Fe3Rh2Pd3 (Pmmm)
functional: DFT-r2SCAN
E_hull: 79 meV per atom
cohesive energy per atom: 4.76 eV per atom
DOS at EF: 0.51 per eV per atom
bare electronic specific heat coefficient γ: 9.60 mJ/(mol K²)
density: 10.3 g/cm³

BaCu2SiSeS3 (P1)
functional: DFT-r2SCAN
Cv(50 K): 68.0 J/(mol K)
Cv(100 K): 117.6 J/(mol K)
Cv(200 K): 163.2 J/(mol K)
Cv(298 K): 180.0 J/(mol K)
Cv(600 K): 194.4 J/(mol K)
Cv(1000 K): 197.6 J/(mol K)

Mn6CN2 (P-31m)
functional: PBEsol+DMFT
Sommerfeld coefficient γ: 128.70 mJ/(mol K²)

monoclinic In2Ag2GeS6 (Cc, No. 9)
functional: DFT-r2SCAN
vib. entropy (50 K): 72 J/(mol K)
vib. entropy (100 K): 161 J/(mol K)
vib. entropy (200 K): 298 J/(mol K)
vib. entropy (298 K): 394 J/(mol K)
vib. entropy (600 K): 576 J/(mol K)
vib. entropy (1000 K): 715 J/(mol K)

TiRhGe (P-62m)
functional: DFT-r2SCAN
E_hull: 22 meV per atom
cohesive energy per atom: 5.48 eV per atom
DOS at EF: 0.83 per eV per atom
bare electronic specific heat coefficient γ: 5.88 mJ/(mol K²)
density: 8.21 g/cm³

monoclinic Ti2Mo3S5Se5 (Cm, No. 8)
functional: PBEsol+DMFT
Sommerfeld coefficient γ: 12.00 mJ/(mol K²)

hexagonal Fe6MnGe6 (P6/mmm, No. 191)
functional: DFT-r2SCAN
Cv(50 K): 73 J/(mol K)
Cv(100 K): 188 J/(mol K)
Cv(200 K): 277 J/(mol K)
Cv(298 K): 302 J/(mol K)
Cv(600 K): 318 J/(mol K)
Cv(1000 K): 322 J/(mol K)

A15 PtCr3
functional: DFT-PBEsol
minimum optical phonon frequency ω_min at the Γ point (imaginary modes negative): 86.94 1/cm
orientation-averaged linear thermal expansion coefficient αL(300 K): 7.725 ppm/°C
heat-capacity-weighted average of the mode Grüneisen parameters at 300 K: 2.034
isobaric heat capacity Cp at T = 300 K: 97.24 J/(mol K)
298.15 K entropy: 120.28 J/(mol K)

rhombohedral MoTiC2 (R3m, No. 160)
functional: PBEsol+DMFT
Sommerfeld coefficient γ: 0.508 mJ/(mol K²)

orthorhombic Sc2Ge5 (Pmmn, No. 59)
functional: DFT-r2SCAN
E_hull: 45 meV per atom
cohesive energy per atom: 4.39 eV per atom
DOS at EF: 0.36 per eV per atom
bare electronic specific heat coefficient γ: 6.02 mJ/(mol K²)
density: 5.84 g/cm³

orthorhombic ZnPt3La4 (Pmm2, No. 25)
functional: DFT-r2SCAN
E_hull: 15 meV per atom
cohesive energy per atom: 5.31 eV per atom
DOS at EF: 0.80 per eV per atom
bare electronic specific heat coefficient γ: 15.12 mJ/(mol K²)
density: 9.68 g/cm³
E_form (SOC): -1.008 eV per atom

trigonal Hf2SeS3 (P-3m1, No. 164)
functional: r²SCAN+rVV10
vib. entropy (50 K): 24.0 J/(mol K)
vib. entropy (100 K): 64.2 J/(mol K)
vib. entropy (200 K): 137.4 J/(mol K)
vib. entropy (298 K): 189.6 J/(mol K)
vib. entropy (600 K): 289.8 J/(mol K)
vib. entropy (1000 K): 364.8 J/(mol K)

CdI2-type TiTe2, under +4.5% shear between [1-100] and [11-20]
functional: PBEsol+DMFT
Sommerfeld coefficient γ: 3.792 mJ/(mol K²)

MgNi5 (Cmmm)
functional: PBEsol+DMFT
Sommerfeld coefficient γ: 70.08 mJ/(mol K²)

orthorhombic MnCr5 (Cmmm, No. 65)
functional: DFT-r2SCAN
E_hull: 28 meV per atom
cohesive energy per atom: 3.42 eV per atom
DOS at EF: 0.45 per eV per atom
bare electronic specific heat coefficient γ: 6.42 mJ/(mol K²)
density: 6.56 g/cm³

orthorhombic Rh3SrGe2 (Imma, No. 74)
functional: DFT-r2SCAN
E_hull: 0.0 meV per atom
cohesive energy per atom: 5.08 eV per atom
DOS at EF: 0.35 per eV per atom
bare electronic specific heat coefficient γ: 4.98 mJ/(mol K²)
density: 8.55 g/cm³

NiAs-type NbS, biaxial ε∥ = +1.5%, (10-10) plane
functional: PBEsol+DMFT
Sommerfeld coefficient γ: 3.862 mJ/(mol K²)

monoclinic VTaZrSi6 (P2, No. 3)
functional: PBEsol+DMFT
Sommerfeld coefficient γ: 6.048 mJ/(mol K²)

triclinic Ta2AsP3 (P1, No. 1)
functional: DFT-PBEsol
orientation-averaged linear thermal expansion coefficient αL(300 K): 5.529 ppm/°C
heat-capacity-weighted average of the mode Grüneisen parameters at 300 K: 1.223
isobaric heat capacity Cp at T = 300 K: 132.66 J/(mol K)
298.15 K entropy: 147.24 J/(mol K)

SrCaZn3 (Cmcm)
functional: r²SCAN+rVV10, harmonic, at constant volume
molar heat capacity at constant volume at 298 K (harmonic, r²SCAN): 121.5 J/(mol K)

CoTa3S6 (P6322)
functional: DFT-r2SCAN
E_hull: 0.0 meV per atom
cohesive energy per atom: 5.80 eV per atom
DOS at EF: 0.32 per eV per atom
bare electronic specific heat coefficient γ: 7.4 mJ/(mol K²)
density: 7.60 g/cm³
E_form (SOC): -1.159 eV per atom

orthorhombic GaV12Ge3 (Pmmm, No. 47)
functional: DFT-r2SCAN
E_hull: 14 meV per atom
cohesive energy per atom: 4.75 eV per atom
DOS at EF: 1.20 per eV per atom
bare electronic specific heat coefficient γ: 45.1 mJ/(mol K²)
density: 7.00 g/cm³

monoclinic WHgO4 (C2/c, No. 15)
functional: DFT-r2SCAN
Cv(50 K): 32.4 J/(mol K)
Cv(100 K): 61.2 J/(mol K)
Cv(200 K): 94.8 J/(mol K)
Cv(298 K): 114.0 J/(mol K)
Cv(600 K): 137.4 J/(mol K)
Cv(1000 K): 144.6 J/(mol K)

glassy B7Fe61P23Ti9
functional: DFT-r2SCAN
remark: a learned potential made the glass
vibrational entropy S_vib at 300 K: 3.22 k_B per atom
zero-point energy (ZPE): 44.5 meV per atom